When TiMoS₂Te₂ [P6̄m2, #187] is calculated with rVV10, the total magnetic moment is 0.21 μB per formula unit.
When LiNi3C [Pm-3m] is calculated with AM05, the net moment per formula unit is 0.00 μB.
We ran r2SCAN meta-GGA on Li₂TaO₃ [Immm, #71] and found that its net magnetic moment is 0.00 μB per formula unit.
We ran r²SCAN+U on MoPoO₆ [R3̄, #148] and found that its total magnetic moment is 0.00 μB/formula unit.
We ran r²SCAN+U on Al2CrMoO6 [P-3m1] and found that its net moment is 3.0 μB/formula unit.
When chromium monogermanide [P2₁3, #198] is calculated with HISS (remark: other calculations of this phase find no net moment), the magnetic moment is 3.88 μB/formula unit.
When Sc₂FeRu [I4/mmm, #139] is calculated with r2SCAN meta-GGA, the net magnetic moment is 0.00 μB/formula unit.
We ran GGA-PBEsol on iron platinum [Pm3̄m, #221] (remark: not the ground state) and found that its net magnetic moment is 3.39 μB per formula unit.
When RbTiCl4 [C2/c] is calculated with r²SCAN+U+rVV10, the total magnetic moment is 1.00 μB/formula unit.
When RuMnCoSi [F4̄3m, #216] is calculated with r2SCAN meta-GGA, the net moment m per formula unit is 4.04 μB.
When Au₅CdSi [P4/mmm, #123] is calculated with r2SCAN meta-GGA, the magnetic moment per formula unit is 0.00 μB.
We ran rev-vdW-DF2 on GeH₃Br [Cmc2₁, #36] and found that its magnetic moment is 0.00 μB/formula unit.
We ran r2SCAN meta-GGA on Cs₂Sn₂O₃ [Pmmn, #59] and found that its net moment per formula unit is 0.00 μB.
We ran r²SCAN+U on CdCrO(PO4) [C2/c] and found that its net moment per formula unit is 0.00 μB.
When SmScS₃ [Pnma, #62] is calculated with HSE06+D3 (remark: 4f moments left out), the magnetic moment is 0.00 μB per formula unit.
When C54 TiGe2 [Fddd] is calculated with r2SCAN meta-GGA, the magnetic moment is 0.00 μB per formula unit.
We ran r2SCAN meta-GGA on WCo [P6₃/mmc, #194] and found that its total spin moment per formula unit is 0.00 μB.
When Ba4HfTi3O12 [R3m] is calculated with r2SCAN meta-GGA, the total spin moment is 0.00 μB/formula unit.
We ran r²SCAN+rVV10 on K₄PdSe₄ [Ama2, #40] and found that its total spin moment per formula unit is 0.00 μB.
We ran HSE06 hybrid DFT on KNaLiNiO2 [I-4m2] (remark: another spin order may be lower) and found that its magnetic moment is 1.00 μB per formula unit.
When PtFeNi6 [Fm-3m] is calculated with revPBE (remark: another spin order may be lower), the net moment is 6.96 μB/formula unit.
When MoCrSb4 [Cm] is calculated with HISS, the net moment m per formula unit is 0.00 μB.
When rutile-type cobaltous fluoride is calculated with revPBE+D3 (remark: D3 may have made this false; in its own antiferromagnetic order), the magnetic moment is 0.00 μB/formula unit.
When triiron aluminide [Fm3̄m, #225] is calculated with SCAN, the magnetic moment is 7.32 μB per formula unit.